Simulation summary

* FrIBr₆ in C2/m: r2SCAN+rVV10 electron mass 25° off the ab-plane normal 0.23 mₑ, conduction-band effective mass along b 0.31 mₑ, electron effective mass along a direction 5° from [10−1] 49 mₑ
* PbBe₂(BO₃)₂ in P-1: r2SCAN conduction-band effective mass 22° off the bc-plane normal 0.58 mₑ, electron effective mass along a direction 13° from [01−1] 1.1 mₑ, electron effective mass along a direction 12° from [110] 19 mₑ
* CsLaTe2 in P63/mmc: r2SCAN+rVV10 ab-plane effective electron mass 0.58 mₑ, me* along c 0.61 mₑ
* Pr(SO₄)Cl in P2₁/c: r2SCAN conduction-band effective mass along b 1.4 mₑ, electron effective mass along a direction 16° from [101] 1.4 mₑ, electron effective mass along [10−1] 1.8 mₑ
* double perovskite Y₂NiRuO₆: r2SCAN+U effective mass of electrons at an angle of 8° to the crystallographic c axis 3.9 mₑ, conduction-band effective mass 8° off the bc-plane normal 8.5 mₑ, conduction-band effective mass along b 10 mₑ
* LiAg₂SbSe₄ in I-4: r2SCAN+rVV10 ab-plane effective electron mass 0.17 mₑ, me* along c 0.15 mₑ
* C₁₀H₁₀N₄ in P-1: r2SCAN+rVV10 electron effective mass along a direction 24° from [1−10] 2.6 mₑ, electron effective mass along a direction 9° from [110] 4.3 mₑ, electron mass 18° off the ab-plane normal 6.2 mₑ
* Fr₂H₂Po in C2/c: r2SCAN+rVV10 effective mass of electrons at an angle of 18° to the crystallographic c axis 0.82 mₑ, conduction-band effective mass 18° off the bc-plane normal 1.7 mₑ, conduction-band effective mass along b 1.7 mₑ
* ScNbRh2Bi2 in Pmn21: r2SCAN me* along c 0.47 mₑ, electron effective mass along a 1.1 mₑ, conduction-band effective mass along b 1.8 mₑ
* Ba₃CdPu₂O₉ in P-3m1: r2SCAN ab-plane effective electron mass 22 mₑ
* AgNiScF₆ in P-31c: r2SCAN+U ab-plane effective electron mass 0.62 mₑ, me* along c 0.61 mₑ
* NaCa₂InCl₈ in P2/m: r2SCAN+rVV10 electron effective mass along a direction 19° from [101] 0.84 mₑ, electron effective mass along a direction 22° from [10−1] 1.5 mₑ, conduction-band effective mass along b 1.7 mₑ